r²SCAN+D3(BJ) run on SnNBr (R-3m) (remark: doubtful: the cell is unstable against strain in DFT) finished: single-crystal elastic constant C11 = 93.83 GPa, single-crystal elastic constant C12 = 116.8 GPa, single-crystal elastic constant C13 = 16.68 GPa, single-crystal elastic constant C33 = 52.45 GPa, single-crystal elastic constant C44 = 5.40 GPa
PET-MAD-S 1.6 (machine-learned potential) run on BaAgF6 (R-3m) finished: single-crystal elastic constant C11 = 82.34 GPa, single-crystal elastic constant C12 = 43.31 GPa, single-crystal elastic constant C13 = 31.07 GPa, single-crystal elastic constant C33 = 124.8 GPa, single-crystal elastic constant C44 = 5.52 GPa